DFT results

Calculations on Ti6In2N (space group P-3m1, no. 164) with r²SCAN yield a volume of the unit cell of 146.1 Å³ and a number of atoms in the cell of 9.

With r²SCAN+rVV10, we obtain for In2TeSe5 (space group P3m1, no. 156) a volume of the unit cell (16 atoms) of 439.8 Å³.

With r²SCAN+D3(BJ), we obtain for CuAlS2 (space group P42/m, no. 84) a volume of the unit cell of 178.4 Å³, a number of atoms in the cell of 8 and a volume per atom of 22.30 Å³.

With PET-MAD-S 1.6 (machine-learned potential), we obtain for Al3P2As (space group Imm2, no. 44) a volume of the unit cell (Z = 2) of 255.5 Å³.